DFT results

Calculations on Hf<sub>4</sub>RuCu (P4/mmm) with DFT-r2SCAN yield an average Bader charge of Hf of 0.71 e, an average Bader charge of Ru of -1.69 e and an average Bader charge of Cu of -1.15 e.

Calculations on Nd2GeO5 (P21/c) with DFT-HSE06 (remark: 4f levels left out) yield a calculated electronic band gap of 5.69 eV.

Calculations on Ba<sub>2</sub>CuN<sub>2</sub> (I4/mmm) with DFT-r2SCAN yield a width of the photon-energy range with hyperbolic dispersion of 0.84 eV and a mean imaginary dielectric constant ε₂ due to interband transitions at wavelengths of 800 to 2500 nm of 5.1.

With BEEF-vdW, we obtain for Hf4V (C2/m) a net magnetic moment μ of 0.36 μ_B/atom.

With r2SCAN+rVV10, we obtain for La<sub>5</sub>TcSn<sub>2</sub> (Pnma) a ΔE<sub>f</sub> of -0.62 eV per atom.

With DFT-HSE06, we obtain for a vacant Se site in Ga<sub>2</sub>TeSe<sub>4</sub> (I4/m) a charge-state transition level (0/+2) referenced to the VBM of 0.55 eV, a charge-state transition level (0/+2) under the CBM of 1.65 eV, an acceptor ionization energy (-1/0) of 0.83 eV and a charge-state transition level (-1/0) under the CBM of 1.37 eV.

Calculations on C<sub>32</sub>H<sub>28</sub>N<sub>2</sub>O<sub>6</sub>S<sub>2</sub> (P-1) with r2SCAN+rVV10 yield a hole effective mass at 8° from [101] of 2.0 m_0 and a hole mass 8° off the (010) normal of 11 m_0.

Calculations on a vacant Ta site in ordered LiTa<sub>0.5</sub>Nb<sub>0.5</sub>O<sub>3</sub> (R3) (in the growth limit that most favours this defect) with r2SCAN with HSE06 band edges yield a defect formation energy of the -4 charge state for E<sub>F</sub> at the valence band edge of 16.16 eV and a defect formation energy of the -5 charge state for E<sub>F</sub> at the valence band edge of 18.09 eV.

With DFT-HSE06, we obtain for BiMoO4 (Cmcm) a largest magnitude of the magnetisation integrated over one Mo-centred atomic sphere of 0.15 μ_B.

Calculations on Ta<sub>2</sub>Fe<sub>6</sub>B (I4/mmm) with DFT-r2SCAN yield a plasma energy of 2.22 eV, a r.m.s. Fermi speed of 1.75 ×10⁵ m/s, a ρ<sub>0λ</sub> product of 19.5 ×10⁻¹⁶ Ω m², a min. plasma freq. of 2.14 eV, a maximum Drude plasma frequency of 2.26 eV and a ρ × λ (best axis) of 19.4 ×10⁻¹⁶ Ω m².

Calculations on MgAl2Se4 (Cmmm) with AFQMC on cohesion (against r2SCAN+rVV10) yield an auxiliary-field quantum Monte Carlo correction to the cohesive energy of -0.08 eV per atom.

Calculations on Y<sub>6</sub>SnP<sub>2</sub>Se<sub>3</sub> (C2/m) with DFT-r2SCAN yield a bulk modulus of 76 GPa.

Calculations on BaLaNiTe<sub>3</sub> (Cmcm) with r2SCAN+rVV10 yield an abs(C<sub>Q</sub>) for La of 15.0 MHz, a highest ν<sub>NQR</sub>(La) of 3.17 MHz, an EFG V<sub>zz</sub> (Ni) of -18.6 ×10²¹ V/m², a η<sub>Q</sub>(Ni) of 0.38, an abs(C<sub>Q</sub>) for Ni of 72.8 MHz and a highest ν<sub>NQR</sub>(Ni) of 37.3 MHz.

With DFT-r2SCAN, we obtain for Cu<sub>2</sub>Si (Cm) a width of the photon-energy range with hyperbolic dispersion of 0.00 eV and a mean imaginary dielectric constant ε₂ due to interband transitions at wavelengths of 800 to 2500 nm of 54.

With DFT-r2SCAN, we obtain for andalusite-type Al<sub>2</sub>GeO<sub>5</sub> a dω_max/dP of 5.5 cm-1/GPa, a mode Grüneisen parameter γ of the highest optical phonon of 0.81, a minimum mode Grüneisen parameter γ<sub>min</sub> (ω ≥ 50 cm-1) of -3.8 and a volumetric elastic modulus of 149 GPa.

Calculations on NaTiIO<sub>6</sub> (P-31c) with r2SCAN shifted to the HSE06 gap yield a static refractive index n(0) of 1.92, a high-frequency dielectric constant of 3.68, a 589 nm refractive index of 1.97, a Δn (long-wavelength limit) of 0.175, a birefringence at 589 nm of 0.196 and an Abbe number of 27.

With r2SCAN+rVV10, we obtain for Cs<sub>2</sub>PbO<sub>2</sub> (P-1) a ratio of bulk modulus to shear modulus of 2.26, a longitudinal sound velocity of 2.41 km s⁻¹, a sound velocity v<sub>T</sub> (shear mode) of 1.27 km s⁻¹, a mean acoustic wave velocity of 1.42 km s⁻¹, a Debye temperature of 140 K and a minimum lattice thermal conductivity κ<sub>min</sub> of 0.30 W m⁻¹ K⁻¹.

Calculations on the (100) surface of NiB4O7 (Cmcm) (ending in O over B, from the bulk band edges) with DFT-HSE06 yield a VBM depth below vacuum of 10.72 eV.

With r2SCAN+U, we obtain for Mg<sub>30</sub>MnTiO<sub>32</sub> (P4/mmm) a ΔE<sub>f</sub> of -2.98 eV per atom.

Calculations on NaSr<sub>3</sub>PtO<sub>6</sub> (R-3c) with DFT-r2SCAN yield an average Bader charge of Na of 0.86 e, an average Bader charge of Sr of 1.60 e, an average Bader charge of Pt of 1.66 e and an average Bader charge of O of -1.22 e.

With r2SCAN with spin–orbit coupling, we obtain for tetradymite-type Bi<sub>2</sub>TeSe<sub>2</sub> (remark: The undoped crystal's own electrons and holes change the coefficient by 10 μV/K or more up to 10¹⁹ per cm³ at 300 K, up to 10²⁰ at 600 K and up to 10²⁰ at 900 K, and the second set's often at heavier doping and lower temperature too. Those values, of which some even have their sign reversed, hang on the gap, and on giving electrons and holes the same relaxation time. r2SCAN usually makes a gap too narrow. HSE06 gives these bands a gap of 0.19 eV) an intrinsic S<sub>aa</sub>(300 K) of -115 uV/K, an intrinsic S<sub>aa</sub>(600 K) of -71 uV/K, a Seebeck tensor component S<sub>cc</sub> at room temperature without doping of 68 uV/K, a Seebeck tensor component S<sub>cc</sub> at 600 K without doping of 189 uV/K and a Seebeck tensor component S<sub>cc</sub> at 900 K without doping of 225 uV/K.

With DFT-r2SCAN, we obtain for the (001) surface of BaIn2P2 (P21/m) a VBM depth below vacuum of 3.54 eV.

Calculations on Ta2MnIn (P4/mmm) (on the lattice of Hf2MnIn) with SCAN yield an average DOS within approximately ±0.2 eV of the Fermi level of 0.937 states/eV per atom and a mean carrier speed at the Fermi energy of 3.026 10⁵ m/s.

Calculations on PbMgCdO<sub>4</sub> (Imma) with DFT-r2SCAN yield a G of 45 GPa and a Young's modulus of elasticity of 121 GPa.